Calculated properties

formula & symmetry & method & cell volume (14 atoms) [Å³] \\
\hline
strontium orthosilicate & I4/mmm & MACE-MPA-0 (machine-learned potential) & 173.3 \\